Calculations on PtAg₂Cl₂F₄ in C2/m with r2SCAN yield an enthalpy of formation of -1.2 eV per atom.
Calculations on triple perovskite Nb₂NiBa₃O₉ with r2SCAN+U yield a number of 2p electrons per oxygen atom in filled states of 5.1 and an O 2p-band center vs. VBM (occupied states) of -1.95 eV.
Calculations on SnZrTe₄ in Cmc2₁ (at 1.5 GPa) with r2SCAN+rVV10 yield a mean atomic volume of 30 Å^3/atom.
With r2SCAN, we obtain for Ca3RuO6 in P21/c a log-log slope of magnetic moment versus volume of 0.12 and a bulk modulus B of 129 GPa.
Calculations on Fr₃HI₂ in P-3m1 with r2SCAN+rVV10 yield an electron DOS effective mass of 0.45 m_e, an effective density of states for electrons at T = 300 K of 7.6e+18 cm^-3, a gap to the next-higher conduction band of 0.78 eV, a hole effective mass m_p* of 11 m_e, a hole DOS mass m_dh of 14 m_e and an effective density of states in the valence band at 300 K of 1.2e+21 cm^-3.
With HSE06, we obtain for a vacancy on the Zn sublattice in ordered Cd₀.₂₅Zn₀.₇₅Se in Amm2 (2a (0, 0, 0.5)) (remark: further charges may be stable) a (0/+2) charge transition level above the VBM of 0.29 eV, a (0/+2) charge transition level below the CBM of 1.74 eV, a (-2/0) charge transition level above the VBM of 0.57 eV and a (-2/0) charge transition level below the CBM of 1.46 eV.
With r2SCAN, we obtain for SrAg2Zn9 in R-3m a free-carrier plasma frequency of 3.87 eV, an rms band velocity at the Fermi level of 6.54 ×10⁵ m/s, a λ × ρ_0 of 23.7 ×10⁻¹⁶ Ω m², a minimum unscreened plasma frequency of 3.39 eV, a largest principal plasma frequency of 4.09 eV and a ρλ product along the best axis of 21.8 ×10⁻¹⁶ Ω m².
With r2SCAN, we obtain for Rh₅LaSrAs₂ in P4/mmm a worst-axis resistivity scaling figure of merit ρ_0 × λ of 26.1 ×10⁻¹⁶ Ω m².
Calculations on KCmMo₂O₈ in I-4 with r2SCAN yield a m_e* in the ab plane of 1.4 m_e and an electron effective mass along [001] of 12 m_e.
Calculations on Al₂ZnCo₃ in P4/mmm with PBEsol yield a density ρ of 7.29 g/cc, a formation energy with respect to competing phases of 11 meV/atom and a N(E_F) of 0.34 per eV per atom.
With r2SCAN, we obtain for Ca7Sb3O2 in I4/mmm a free-carrier plasma frequency of 1.96 eV, an rms band velocity at the Fermi level of 3.40 ×10⁵ m/s, a λ × ρ_0 of 46.4 ×10⁻¹⁶ Ω m², a minimum unscreened plasma frequency of 0.85 eV, a largest principal plasma frequency of 2.33 eV and a ρλ product along the best axis of 33.7 ×10⁻¹⁶ Ω m².
With r2SCAN + SOC, we obtain for ZnCaSbF in P4/nmm (remark: The undoped crystal's own electrons and holes change the coefficient by 10 μV/K or more up to 10¹⁹ per cm³ at 600 K and up to 10¹⁹ at 900 K, and the second set's often at heavier doping and lower temperature too. Those values, of which some even have their sign reversed, hang on the gap, and on giving electrons and holes the same relaxation time. r2SCAN usually makes a gap too narrow. HSE06 gives these bands a gap of 0.76 eV) an electrical conductivity per relaxation time σ/τ of the undoped material at 300 K of 0.0020 ×10¹⁸ per Ω m s, an electrical conductivity per relaxation time σ/τ of the undoped material at 600 K of 0.21 ×10¹⁸ per Ω m s and an electrical conductivity per relaxation time σ/τ of the undoped material at 900 K of 1.3 ×10¹⁸ per Ω m s.